Simulation summary

orthorhombic ordered Sr0.5Ca0.5Y2O4 (Amm2)
functional: SevenNet-l3i5 (machine-learned potential)
atomic volume: 14.9 A^3/atom

zinc-blende InP (F-43m), O on P's site next to P on In's site
functional: HSE06
metastable trap level Et − Ev (3+/2+): 0.82 eV
metastable trap depth Ec − Et (3+/2+): 0.53 eV

monoclinic Fe2PdI8 (iron palladium iodide) (C2/m)
functional: r2SCAN+U+rVV10
hull distance: 95 meV/atom
mass density: 4.84 g cm⁻³
formation energy with SOC: -0.208 eV per atom

Fr2Ti2O5 (C2/m)
functional: r2SCAN+U
F_vib including zero-point energy at 50 K: 57 meV/atom
F_vib including zero-point energy at 100 K: 53 meV/atom
F_vib including zero-point energy at 200 K: 37 meV/atom
F_vib including zero-point energy at 298 K: 13 meV/atom
F_vib including zero-point energy at 600 K: -99 meV/atom
F_vib including zero-point energy at 1000 K: -304 meV/atom

orthorhombic ordered Zr1.5Ti1.5Te2 (Amm2)
functional: HSE06+D3(BJ)
D(E) averaged from about 0.4 eV below to about 0.4 eV above EF: 0.439 states/eV per atom
polycrystalline shear modulus in the Voigt-Reuss-Hill approximation: 60.85 GPa
modulus of elasticity (Hill average): 144.3 GPa
maximum zone-centre phonon frequency ω_max of the modelled cell: 274.6 cm⁻¹
Hill-averaged Poisson ratio: 0.186

CsGe2SiAsP2 (C2/m)
functional: r2SCAN+rVV10
mass density: 4.06 g cm⁻³
energy relative to competing phases: 44 meV/atom
atomisation energy per atom: 3.70 eV per atom

tetragonal ZrPtAg intermetallic (I4mm)
functional: r2SCAN
atomic volume: 18.1 A^3/atom

monoclinic ScVO2(SeO3)2 (P2_1/c)
functional: r2SCAN
effective mass of electrons along the crystallographic b axis: 11 m_e
electron effective mass at 9° from [101]: 19 m_e

GaPuF6 (R-3m)
functional: r2SCAN
μ_0M_s: 0.40 T

tetragonal Ag8Se (silver selenide) (I4/mmm)
functional: r2SCAN
CIELAB lightness L*: 83
CIELAB a*: -3
CIELAB b* (+ yellow, − blue): 4
CIELAB chroma C*: 5

tetragonal tin (I4/m)
functional: r2SCAN
hyperbolic spectral bandwidth Δ(ħω): 0.00 eV
average interband ε₂ between 800 and 2500 nm: 81

orthorhombic Ba2Sn2Bi intermetallic (Cmmm)
functional: r2SCAN+rVV10
modulus of rigidity: 17 GPa
tensile modulus: 45 GPa

triclinic ScAlNb2Te6 (scandium aluminum niobium telluride) (P1)
functional: r2SCAN+rVV10
computed band gap Eg: 0.00 eV

monoclinic TlZnInBr4 (thallium zinc indium bromide) (P2_1/m)
functional: r2SCAN+rVV10
hull distance: 4 meV/atom
atomisation energy per atom: 2.72 eV per atom
mass density: 5.30 g cm⁻³
formation energy with SOC: -0.893 eV per atom

orthorhombic BaSrAuZn intermetallic (Amm2)
functional: r2SCAN
formation energy per atom: -0.49 eV per atom

LaPt2Au3 (Imm2)
functional: r2SCAN
interband contribution to ε2 at 3 eV: 14
interband contribution to ε2 at 5 eV: 8.9

triclinic nickel metavanadate
functional: r2SCAN+U
1D u_rms(Ni) at 0 K: 0.040 Å
1D u_rms(V) at 0 K: 0.037 Å
1D u_rms(O) at 0 K: 0.057 Å

monoclinic PtSeTe (C2/m), sheared by +0.75% between the [010] and [001] axes
functional: rVV10
wavenumber of the lowest-lying optical phonon at the Brillouin zone centre (negative if imaginary): 70.08 cm⁻¹

NdAg2Ge2 (I4/mmm)
functional: r2SCAN
reflectance at 450 nm: 46 %
reflectance at 550 nm: 46 %
reflectance at 633 nm: 47 %
reflectance at 650 nm: 48 %

rhombohedral ordered CsRb1.5K0.5TaO4 (R3)
functional: PBE0
optical dielectric constant: 2.46
minimum optical phonon frequency at q = 0: 25 cm⁻¹
top of the phonon spectrum at Γ with the LO–TO correction applied: 855 cm⁻¹

LaRhS3 (Pnma)
functional: a fit to the RPA's screening (on r2SCAN's bands)
inverse screening length μ: 1.37 Å⁻¹

TlHg5Cl11 (C2/m)
functional: r2SCAN+rVV10
Tl rms displacement from equilibrium along a, ⟨u_a²⟩^(1/2), at 298 K: 0.300 Å
root mean square displacement (RMSD) of Tl along the crystallographic b axis at 298 K: 0.239 Å
rms vibrational amplitude of thallium in the c direction at 298 K: 0.181 Å
Hg rms displacement from equilibrium along a, ⟨u_a²⟩^(1/2), at 298 K: 0.169 Å
root mean square displacement (RMSD) of Hg along the crystallographic b axis at 298 K: 0.189 Å
rms vibrational amplitude of mercury in the c direction at 298 K: 0.162 Å

SrCa3Hf4O12 (Pm)
functional: r2SCAN
optical dielectric constant: 4.09
lattice contribution to the permittivity ε_latt: 25.5
RI: 2.02
birefringence Δn: 0.016
reflectance in the transparent region below the gap: 0.114
electronic polarizability αe: 31.3 Å³ per formula unit

monoclinic ordered Mg0.5Zn1.5Al (C2/c)
functional: r2SCAN
Bader volume averaged over Mg sites: 5.9 Å^3
Bader volume averaged over Zn sites: 18.5 Å^3
Bader volume averaged over Al sites: 17.5 Å^3